Simulation summary

Crystal & Space group & Theory & Remark & Result \\
\hline
Hf2 P1 Zr1 & Cmcm, No. 63 & DFT-r2SCAN & - & calculated band gap with spin-orbit coupling 0.00 eV \\
Ir3 Rh2 S8 & C2/m, No. 12 & DFT-r2SCAN & - & calculated band gap with spin-orbit coupling 0.00 eV \\
Al1 Au3 Ba2 Ge4 & P-4m2, No. 115 & DFT-r2SCAN & - & calculated band gap with spin-orbit coupling 0.00 eV \\
Au2 Gd1 Zn3 & P6/mmm, No. 191 & DFT-r2SCAN & - & calculated band gap with spin-orbit coupling 0.00 eV \\
Ir1 Ta3 V8 & R3m, No. 160 & DFT-r2SCAN & - & calculated band gap with spin-orbit coupling 0.00 eV \\
Li4PrEr3Te8 & R-3m & DFT-HSE06 & 4f levels left out & calculated band gap with spin-orbit coupling 1.22 eV \\
Mg2 Rh3 Te1 & P-3m1, No. 164 & DFT-r2SCAN & - & calculated band gap with spin-orbit coupling 0.00 eV \\
As12 Ga15 P4 Y1 & R3m, No. 160 & r²SCANh & - & calculated band gap with spin-orbit coupling 1.66 eV; density 4.95 g/cm³; energy above competing phases 78 meV/atom \\